Calculated properties

Task: estimate the r²SCAN result for the (33-1) surface of ZnBe2Se3 (Cc) (ending in ZnBe2Se2 over Se, from the bulk band edges).
Answer: surface ionization potential (IP) 6.08 eV

Q: What does HSE06 give for a (011)-oriented orthorhombic SrAl2S4 surface (Fddd) (terminated by S over 2 S and S, from the bulk band edges)?
A: The surface ionization potential (IP) is 7.46 eV.

Q: What does HSE06 give for the (30-1) surface of Zn2TeSe (Cm) (ending in Zn over Zn3Te2Se2, from the bulk band edges)?
A: The surface ionization potential (IP) is 5.76 eV.

Q: What does r²SCAN give for a (101)-oriented orthorhombic Lu2TiO5 surface (Pnma) (terminated by O over Ti, Lu, O, 2 O, O, O, Ti, Lu, LuO and O, from the bulk band edges)?
A: The surface ionization potential (IP) is 6.54 eV.

Q: What does r²SCAN give for the (101) surface of SrBi2Ta2O9 (I4/mmm) (ending in half a plane of O over Bi, from the bulk band edges)?
A: The surface ionization potential (IP) is 6.25 eV.

Q: What does HISS+SOC give for the (100) surface of IrBiS (Pca21) (9.2 Å film)?
A: The surface ionization potential (IP) is 4.89 eV.

Task: estimate the HSE06 result for a (01-18)-oriented rhombohedral CdGaSbS surface (R3m) (terminated by a half layer of CdS over GaSb, from the bulk band edges).
Answer: surface ionization potential (IP) 5.04 eV

Q: What does r2SCAN+rVV10 give for a (010)-oriented orthorhombic LiGe2Br5 surface (Imm2)?
A: The surface ionization potential (IP) is 6.38 eV.

Task: estimate the HSE06 result for a (01-15)-oriented rhombohedral Ca4MnF10 surface (R-3m) (terminated by 5 F over Ca4Mn, from the bulk band edges).
Answer: surface ionization potential (IP) 7.29 eV

Q: What does LDA give for a (11-20) surface slab of ZnAlPS (~13 Å thick, indexed on the ordered crystal's axes)?
A: The ionization potential (IP) is 5.93 eV.

Q: What does vdW-DF3-opt2 give for a (100)-oriented monoclinic Cs2SnHg2Te4 surface (C2/m) (8.1 Å thick film)?
A: The surface ionization potential (IP) is 4.68 eV.

Q: What does r²SCAN give for a (201)-oriented orthorhombic Mn2SnS4 surface (Cmmm) (terminated by Mn2SnS4 over Mn2SnS4, from the bulk band edges)?
A: The surface ionization potential (IP) is 5.51 eV.